formula & space group & system & method & minimum optical phonon frequency ω_min at the Γ point (imaginary modes negative) [cm^-1] \\
\hline
ScHf3Co8 & R3m & - & MACE-MPA-0 (machine-learned potential) & 65.19 \\
PtNO2F6 & Cmmm & P = 1.5 GPa & HSE06+D3(BJ) & -662.6 \\
Ge4RuP4 & P1 & (001) plane strained biaxially by +1.5% & PBEsol & 127.4 \\
V2Sn & I4/mmm & P = 9 GPa & rVV10 & 189.7 \\
YPd2Al & P63/mmc & P = 9 GPa & HSE12 & 82.97 \\
ZrGa12 & Fm-3m & - & HISS & -85.57 \\
GaAs & - & shear strain of +2.25% between the [110] and [001] directions & GFN1-xTB (tight binding) & 208.5 \\
ZnNi2Sb & Fm-3m & with the lattice vectors of MgNi2Sb & PBEsol & 96.00 \\